crystal, space group, system, method, remark, result, expt.
scheelite-type CaO4Se, -, -, r2SCAN+rVV10, -, mass density 4.15 g/cm³; energy relative to the most stable decomposition products -120 meV per atom; E_coh 4.57 eV/atom, density 3.93 g/cm³ (tetragonal)
orthorhombic zirconium tungsten nitride (Zr3WN6), #36, -, r2SCAN meta-GGA, -, mass density 7.19 g/cm³; energy relative to the most stable decomposition products -11 meV per atom; E_coh 6.79 eV/atom, -
tetragonal tantalum molybdenum boride (TaMo2B2), #127, -, r2SCAN meta-GGA, -, mass density 11.13 g/cm³; energy relative to the most stable decomposition products 95 meV per atom; E_coh 6.79 eV/atom; total density of states (TDOS) at EF 0.48 per eV per atom, -
rhombohedral mercury iron oxide (HgFeO3), #167, -, r2SCAN meta-GGA, -, mass density 9.26 g/cm³; energy relative to the most stable decomposition products 113 meV per atom; E_coh 3.63 eV/atom; total density of states (TDOS) at EF 0.06 per eV per atom, -
"Hf-Zr-La-O-N glass (cation ratio Hf:Zr:La = 82:10:8, N/(N+O) = 0.42)", -, -, r2SCAN+rVV10, a learned potential made the glass, ρ 9.21 g/cm³, -
monoclinic GdHg7LiS8Se8Zn7, #8, -, r2SCAN+rVV10, -, mass density 6.25 g/cm³; energy relative to the most stable decomposition products 117 meV per atom, -
rhombohedral lanthanum iron iridium antimonide (LaFe3IrSb12), #148, -, r2SCAN meta-GGA, -, mass density 8.40 g/cm³; energy relative to the most stable decomposition products 35 meV per atom; E_coh 3.51 eV/atom, -
orthorhombic lead hafnium oxide (PbHfO3), #38, -, r2SCAN meta-GGA, -, "mass density 10.15 g/cm³; average distance from each atom to its closest neighbor 2.101 Å; length of lattice vector a 4.109 Å; b-axis length 5.827 Å; unit-cell parameter c 5.923 Å; ⟨dNN⟩ (Hf site, 6-fold coordination) 2.080 Å", -
Hf0.59Al0.29Y0.12Ox glass, -, -, r2SCAN+rVV10, a learned potential made the glass, ρ 7.442 g/cm³; Young's modulus 145.000 GPa; ⟨CN_cation⟩ 5.860; mean nearest-neighbour bond distance 2.062 Å; formation energy E_f -3.616 eV/atom, -
trigonal rubidium copper nickel chloride (Rb2CuNiCl6), #164, -, r2SCAN meta-GGA, -, "mass density 3.392 g/cm³; average distance from each atom to its closest neighbor 2.622 Å; length of lattice vector a 6.960 Å; unit-cell parameter c 5.903 Å; ⟨dNN⟩ (Ni site, 6-fold coordination) 2.404 Å", -
triclinic strontium zirconium oxide (Sr3ZrO5), #1, -, r2SCAN meta-GGA, -, mass density 4.97 g/cm³; energy relative to the most stable decomposition products 49 meV per atom; E_coh 6.08 eV/atom, -
"Si-La-O-N glass (cation ratio Si:La = 65:35, N/(N+O) = 0.65)", -, -, r2SCAN+rVV10, a learned potential made the glass, ρ 4.44 g/cm³, -
tetragonal intermetallic Fe4Co, #139, -, r2SCAN meta-GGA, -, mass density 8.12 g/cm³; energy relative to the most stable decomposition products -6 meV per atom; E_coh 4.79 eV/atom; total density of states (TDOS) at EF 0.41 per eV per atom, -
triclinic Br2Te, #1, -, rev-vdW-DF2, -, mass density 4.80 g/cm³; energy relative to the most stable decomposition products 26 meV per atom, Br2Te (phase not stated): density 5.24 g/cm³
Si0.54Al0.3Ca0.16Ox glass, -, -, r2SCAN+rVV10, a learned potential made the glass, ρ 2.575 g/cm³; Young's modulus 72.505 GPa; ⟨CN_cation⟩ 4.405; mean nearest-neighbour bond distance 1.851 Å; formation energy E_f -3.112 eV/atom, -
MgNb2N4, P41212, -, r2SCAN meta-GGA, -, mass density 5.11 g/cm³; energy relative to the most stable decomposition products 67 meV per atom; E_coh 5.94 eV/atom, -
"Ge–Te–Se glass (28 at.% Ge, 17 at.% Te and 55 at.% Se)", -, -, r2SCAN+rVV10, a learned potential made the glass, ρ 4.451 g/cm³; Young's modulus 16.155 GPa; mean coordination number (MCN) 2.563; mean nearest-neighbour bond distance 2.439 Å; formation energy E_f -0.128 eV/atom, -
hexagonal lead sulfide (PbS2), #186, -, optB88-vdW, -, mass density 6.18 g/cm³; energy relative to the most stable decomposition products 379 meV per atom; total density of states (TDOS) at EF 0.24 per eV per atom, -
SrMg2N2, P-3m1, -, r2SCAN meta-GGA, -, mass density 3.80 g/cm³; energy relative to the most stable decomposition products -30 meV per atom; E_coh 3.83 eV/atom, -
rhombohedral HgSSeZn, #160, -, r2SCAN+rVV10, -, mass density 6.55 g/cm³; energy relative to the most stable decomposition products 84 meV per atom; E_coh 2.58 eV/atom, -
tetragonal intermetallic Sc4Ag3Al, #123, -, r2SCAN meta-GGA, -, mass density 5.56 g/cm³; energy relative to the most stable decomposition products 1 meV per atom; E_coh 3.86 eV/atom; total density of states (TDOS) at EF 0.66 per eV per atom, -
hexagonal intermetallic NiCu6Sn, #194, -, r2SCAN meta-GGA, -, mass density 9.22 g/cm³; energy relative to the most stable decomposition products 144 meV per atom; E_coh 3.82 eV/atom; total density of states (TDOS) at EF 0.35 per eV per atom, -
Ta4Ge, C2, -, r2SCAN meta-GGA, -, mass density 15.10 g/cm³; energy relative to the most stable decomposition products 64 meV per atom; E_coh 7.34 eV/atom; total density of states (TDOS) at EF 0.61 per eV per atom, -
Hf0.52Si0.27Ta0.11Zr0.1Ox glass, -, -, r2SCAN+rVV10, a learned potential made the glass, ρ 6.939 g/cm³; Young's modulus 113 GPa; ⟨CN_cation⟩ 5.67; mean nearest-neighbour bond distance 2.004 Å; formation energy E_f -3.41 eV/atom, -
monoclinic Ag3GeP7, #11, -, r2SCAN meta-GGA, -, mass density 4.82 g/cm³; energy relative to the most stable decomposition products -6 meV per atom; E_coh 3.35 eV/atom, -
tetragonal intermetallic TaNbZn4Tl2, #123, 2 + 2 superlattice, r2SCAN meta-GGA, -, mass density 11.47 g/cm³; average distance from each atom to its closest neighbor 2.875 Å; length of lattice vector a 4.122 Å; unit-cell parameter c 16.09 Å; average bond length from Nb to its 12 closest atoms 2.894 Å; average bond length from Ta to its 12 closest atoms 2.888 Å, -
orthorhombic C2CuK2O6, #43, -, r2SCAN meta-GGA, -, mass density 2.82 g/cm³; energy relative to the most stable decomposition products -45 meV per atom; E_coh 5.06 eV/atom, density 2.79 g/cm³ (single crystal)
orthorhombic lithium copper sulfide (LiCuS2), #58, -, r2SCAN meta-GGA, -, mass density 3.38 g/cm³; energy relative to the most stable decomposition products 65 meV per atom; E_coh 3.49 eV/atom, -
tetragonal scandium hafnium silicide (Sc2HfSi), #86, -, r2SCAN meta-GGA, -, mass density 5.91 g/cm³; energy relative to the most stable decomposition products 89 meV per atom; total density of states (TDOS) at EF 0.98 per eV per atom, -
defect chalcopyrite HgGa2Se4, I-4, -, r2SCAN+rVV10, -, mass density 6.10 g/cm³; energy relative to the most stable decomposition products -28 meV per atom; E_coh 3.11 eV/atom, "density 6.1 g/cm³ (direct experimental density, not x-ray)"
"Si-Ta-O-N glass (cation ratio Si:Ta = 60:40, N/(N+O) = 0.31)", -, -, a learned potential, -, ρ 4.746 g/cm³; atomic number density 70.034 atoms/nm³; ⟨CN_cation⟩ 4.436, -
orthorhombic Cu3O6Se, #36, -, r2SCAN meta-GGA, -, mass density 5.18 g/cm³, -